With r²SCAN+rVV10, we obtain for BiSb (Imm2) a cohesive energy of the solid of 2.68 eV atom⁻¹, an electronic density of states at the Fermi level N(EF) of 0.03 per eV per atom, a bare electronic specific heat coefficient γ of 0.14 mJ/(mol K²), a density ρ of 8.31 g/cc and a heat of formation with spin-orbit effects included of 0.028 eV atom⁻¹. Experiment gives BiSb (R-3m) a density of 8.392 g/cm³ (284.15 K, specific gravity of Bi-Sb alloy).

With r²SCAN, we obtain for ZrP5 (P21/m) a cohesive energy of the solid of 4.24 eV atom⁻¹, an electronic density of states at the Fermi level N(EF) of 0.24 per eV per atom, a bare electronic specific heat coefficient γ of 3.42 mJ/(mol K²) and a density ρ of 3.76 g/cc.

With PET-OMAD-S (machine-learned potential), we obtain for Zr3C2N (I4/mmm) a softest optical mode frequency at q = 0 (negative if unstable) of 175.6 1/cm, a mean coefficient of linear thermal expansion at room temperature of 5.839 ×10⁻⁶ K⁻¹, a mean Gruneisen parameter ⟨γ⟩ (300 K) of 1.548, a Cp(300 K) of 114.96 J/(mol K) and an absolute entropy at 298.15 K of 106.08 J/(mol K).

Calculations on C2H3BF4LiN (P21/c) with r²SCAN+rVV10 yield a CV at 50 K of 52 J/(mol K), a CV at 100 K of 89 J/(mol K), a CV at 200 K of 136 J/(mol K), a CV at 298 K of 167 J/(mol K), a CV at 600 K of 223 J/(mol K) and a CV at 1000 K of 256 J/(mol K).

Calculations on amorphous Al0.54Y0.32Sr0.14O1.187N0.162 with r²SCAN+rVV10 (remark: a learned potential made the glass) yield a vibrational contribution to the entropy at room temperature of 2.15 k_B per atom and a zero-point energy of 75.4 meV per atom.

With PBEsol+DMFT, we obtain for Ga4PdCo2Ir (R-3m) a coefficient of the T-linear term in the electronic heat capacity of 43.296 mJ/(mol K²).

With PBEsol, harmonic, at constant volume, we obtain for AlIn7As8 (F-43m) (element: In) a constant-volume heat capacity at 298 K (PBEsol, harmonic approximation) of 378 J/(mol K).

Calculations on NiLiCs2Br6 (P-3m1) with r²SCAN+U+rVV10 yield a convex hull distance ΔE_hull of 50 meV per atom, an electronic density of states at the Fermi level N(EF) of 0.28 per eV per atom, a bare electronic specific heat coefficient γ of 6.7 mJ/(mol K²) and a density ρ of 4.54 g/cc.

Calculations on In4Sb3P (Pmm2) with r²SCAN+rVV10 yield a convex hull distance ΔE_hull of 25 meV per atom, a cohesive energy of the solid of 3.03 eV atom⁻¹, an electronic density of states at the Fermi level N(EF) of 0.001 per eV per atom, a bare electronic specific heat coefficient γ of 0.024 mJ/(mol K²), a density ρ of 5.52 g/cc and a heat of formation with spin-orbit effects included of -0.216 eV atom⁻¹.

Calculations on MoNbCN (P-3m1) (2/2 superlattice) with PBEsol+DMFT yield a coefficient of the T-linear term in the electronic heat capacity of 6.960 mJ/(mol K²).

Calculations on zirconium(IV) silicate (ZrSiO4) (I41/amd) with r²SCAN yield a CV at 50 K of 6.6 J/(mol K), a CV at 100 K of 31.8 J/(mol K), a CV at 200 K of 74.4 J/(mol K), a CV at 298 K of 99.0 J/(mol K), a CV at 600 K of 131.4 J/(mol K) and a CV at 1000 K of 142.2 J/(mol K). Measurements on ZrSiO4 (I41/amd) find a heat capacity of 98.46 J/(mol K) (zircon, 298 K).

Calculations on ScRh3 (Pm-3m) with r²SCAN yield a convex hull distance ΔE_hull of 0.0 meV per atom, a cohesive energy of the solid of 5.73 eV atom⁻¹, an electronic density of states at the Fermi level N(EF) of 0.87 per eV per atom, a bare electronic specific heat coefficient γ of 8.16 mJ/(mol K²) and a density ρ of 9.93 g/cc.